Calculated properties

r2SCAN run on V3B4 (Immm) finished: phonon-limited resistivity at 300 K along the best direction = 8.73 μΩ cm
r2SCAN run on Sc2TiN3 (I4/mmm) finished: phonon-limited resistivity at 300 K along the best direction = 14.80 μΩ cm
r2SCAN run on WNi4 (I4/m) finished: phonon-limited resistivity at 300 K along the best direction = 18.78 μΩ cm, ratio of the highest to the lowest resistivity by direction = 1.76, phonon-limited resistivity at 77 K by Ziman's formula in r2SCAN = 3.06 μΩ cm, rise of the phonon-limited resistivity with temperature at 300 K in r2SCAN = 0.380 % per K, Drude lifetime of the electrons at 300 K in r2SCAN = 17.0 fs, plasma energy in r2SCAN = 3.31 eV